Computed values

orthorhombic TiGdO3; r2SCAN+U; mean linear thermal expansion (100 K) 3.7 ppm/K; mean linear thermal expansion (200 K) 7.2 ppm/K; mean linear thermal expansion (300 K) 8.8 ppm/K; mean linear thermal expansion (400 K) 9.6 ppm/K; mean linear thermal expansion (500 K) 10.0 ppm/K; mean linear thermal expansion (700 K) 10.3 ppm/K
Ti2O(0001)/RbLaS2(0001); r2SCAN+rVV10 (remark: this method failed a lab check: work of separation); work of separation 0.40 J/m²
Pt6Pd2Rh (C2/m); r²SCAN; states at the Fermi level 1.33 per eV per atom
Pb4MnSb6S14 (P21/c); r²SCAN; shear modulus 13.3 GPa; Young's modulus 34.6 GPa; Poisson ratio 0.30; density 5.42 g/cm³; hydrostatic bulk modulus 28.2 GPa; universal anisotropy index 0.67; vs expt.: density 5.612 g/cm³ (monoclinic, calculated from X-ray cell)
Si2CN4(100)/Bi12SiO20(100); r2SCAN+rVV10; work of separation 1.50 J/m²; shortest distance across 1.64 Å
Ni7Ge4 (P-6m2); r²SCAN; elastic constant (C11) 289 GPa; elastic constant (C12) 189 GPa; elastic constant (C13) 98.2 GPa; elastic constant (C33) 290 GPa; elastic constant (C44) 41.2 GPa
InGaAs2(100) [zincblende (110)]/InAs(110) stack; r2SCAN+rVV10 with HSE06 band edges (remark: not checked against measurements); valence offset (film less substrate) 0.06 eV; conduction offset (film less substrate) 0.33 eV
TiCr3GaSe8 (R3m); r2SCAN and PBEsol+U (remark: signs depend on the cell's orientation); piezoelectric strain coefficient (d15) -5.4 pC/N; piezoelectric strain coefficient (d22) 0.3 pC/N; piezoelectric strain coefficient (d31) -0.1 pC/N; piezoelectric strain coefficient (d33) 0.0 pC/N